Simulation summary

At the DFT-LDA level, MgSe (No. 136) shows a lowest optical phonon at the zone centre (negative if imaginary) of 20.83 cm⁻¹.
At the DFT (PBEsol) level, CuTi₂Ge (No. 123) (+1% biaxial strain in the (001) plane, other dimensions held) shows a lowest optical phonon at the zone centre (negative if imaginary) of 112.4 cm⁻¹.
At the CHGNet 0.3.0 (machine-learned potential) level, Ir₃Co₂Ti₃ (No. 189) shows a lowest optical phonon at the zone centre (negative if imaginary) of 46.29 cm⁻¹.
At the r2SCAN+D3(BJ)-ATM level, PtCa₂O₄ (No. 65) shows a lowest optical phonon at the zone centre (negative if imaginary) of 120.0 cm⁻¹, a mean electronic relative permittivity of 4.119 and a long-wavelength refractive index (mean over directions) of 2.030.
According to DFT-LDA, Al₂BP₂As (No. 156) has a lowest optical phonon at the zone centre (negative if imaginary) of 87.27 cm⁻¹.
According to r2SCAN meta-GGA, AlFe (No. 74) (at 2 GPa) has a lowest optical phonon at the zone centre (negative if imaginary) of 130.5 cm⁻¹.
According to PET-OMat-S+D3(BJ) (machine-learned potential), Ba2LaRuO6 (R-3) (+2% uniaxial strain along [0001], other dimensions held) (remark: not the ground state) has a lowest optical phonon at the zone centre (negative if imaginary) of -38.75 cm⁻¹.
At the DFT (PBEsol) level, Cu₂MoTiGe₄ (No. 99) shows a lowest optical phonon at the zone centre (negative if imaginary) of 102.9 cm⁻¹.
At the SevenNet-0 (machine-learned potential) level, Be₂Hg₃Se₅ (No. 160) shows a lowest optical phonon at the zone centre (negative if imaginary) of 14.09 cm⁻¹.
According to HSE06 hybrid DFT, ZnAg₂Au (No. 123) has a lowest optical phonon at the zone centre (negative if imaginary) of 83.02 cm⁻¹.
At the r2SCAN meta-GGA level, GaRu₂Ti₃ (No. 123) shows a lowest optical phonon at the zone centre (negative if imaginary) of 118.3 cm⁻¹.
At the DFT (PBEsol) level, Cu2GeSTe2 (Imm2) shows a lowest optical phonon at the zone centre (negative if imaginary) of 50.64 cm⁻¹.
According to SG4, FeSi2 (P4/mmm) (-1.6% biaxial strain in the (001) plane) has a lowest optical phonon at the zone centre (negative if imaginary) of 234.9 cm⁻¹.
At the SevenNet-l3i5 (machine-learned potential) level, Ga₂PdSc₂ (No. 127) shows a lowest optical phonon at the zone centre (negative if imaginary) of 52.20 cm⁻¹.
According to PET-OMat-S (machine-learned potential), GaNi₂Ti (No. 123) (on the lattice of TiNi2Al) has a lowest optical phonon at the zone centre (negative if imaginary) of 131.1 cm⁻¹.
At the PET-MAD-S 1.6 (machine-learned potential) level, ordered Sr₀.₅Ca₁.₅Ag₃Ga (No. 160) shows a lowest optical phonon at the zone centre (negative if imaginary) of 46.52 cm⁻¹.
According to MACE-MPA-0 (machine-learned potential), Sc2GeC (R3m) has a lowest optical phonon at the zone centre (negative if imaginary) of 89.08 cm⁻¹.
At the DFT (PBEsol) level, Mg4CdZnO6 (P-3m1) (-0.8% uniaxial strain along [0001]) shows a lowest optical phonon at the zone centre (negative if imaginary) of 74.71 cm⁻¹ and a lattice thermal conductivity across the c axis at 300 K of 10.50 W/(m K).
At the HSE06 hybrid DFT level, Ni₂LiSi (No. 225) shows a lowest optical phonon at the zone centre (negative if imaginary) of 193.7 cm⁻¹.
According to DFT (PBEsol), CaYCuSe3 (Cmcm) has a lowest optical phonon at the zone centre (negative if imaginary) of 48.61 cm⁻¹.
At the PET-OMAD-S (machine-learned potential) level, Ta2CrIr (P4/mmm) (-3.6% biaxial strain in the (001) plane, other dimensions held) shows a lowest optical phonon at the zone centre (negative if imaginary) of 121.1 cm⁻¹.
At the r2SCAN meta-GGA level, ScAcTeO₆ (No. 149) (+2% uniaxial strain along [0001], other dimensions held) shows a lowest optical phonon at the zone centre (negative if imaginary) of 101.2 cm⁻¹.
At the DFT (PBEsol) level, NiCo₂Si₃P₆ (No. 5) (+2.4% biaxial strain in the (010) plane) shows a lowest optical phonon at the zone centre (negative if imaginary) of 53.17 cm⁻¹.
According to r2SCAN meta-GGA, SnFeF₆ (No. 148) has a lowest optical phonon at the zone centre (negative if imaginary) of -609.1 cm⁻¹.